At the r²SCAN level, NbCrPt6 (P4/mmm) shows a sizes of spin moments (with spin-orbit coupling, Cr) of 3.43 μB and a net spin moment (with spin-orbit coupling) of 3.68 μB per formula unit.